First-principles data

Ruddlesden-Popper Ba3S7Zr2 (space group P4_2/mnm, no. 136) by r2SCAN+D3 => cell volume V (48 atoms) 1274 Å³
monoclinic Ag2NiO4Pt (space group P2/m, no. 10) by DFT-r2SCAN => volume of the conventional unit cell 102.5 Å³, number of formula units Z 1, volume per atom 12.81 Å³
trigonal CdMg2S6Zn3 (space group P31m, no. 157) by MACE-MPA-0 (machine-learned potential) => volume of the conventional unit cell 265.9 Å³, number of formula units Z 1
cubic AsMgRb (space group P2_13, no. 198) by DFT-r2SCAN => cell volume V (Z = 4) 376.7 Å³
MgZnGe (space group F-43m) by AM05 => cell volume V 223.0 Å³, number of atoms in the cell 12
W8ReAl2Si6 (space group I4mm) by DFT-r2SCAN => volume of the conventional unit cell 485.5 Å³, number of atoms in the cell 34, volume per atom 14.28 Å³
monoclinic CaCu3O6Sr2 (space group C2/m, no. 12) by HSE12s+SOC => conventional cell volume (24 atoms) 301.6 Å³, volume per atom 12.57 Å³
trigonal Al2Au5Bi2Co (space group P3m1, no. 156) by DFT-PBEsol => unit cell volume (Z = 1) 203.8 Å³
cubic Cr2MgSe4 (space group Fd-3m, no. 227) by PET-OMat-S (machine-learned potential) => cell volume 1246 Å³, number of atoms in the cell 56, volume per atom 22.25 Å³
D019 GaTi3 (space group P6_3/mmc, no. 194) by DFT-r2SCAN => cell volume V 129.4 Å³, number of atoms in the cell 8, volume per atom 16.18 Å³
tetragonal Ga2PoSe4 (space group I4/m, no. 87) by mBEEF => unit cell volume 403.8 Å³, number of atoms in the cell 14
body-centered tetragonal In by OFR2 => volume of the conventional unit cell (2 atoms) 51.23 Å³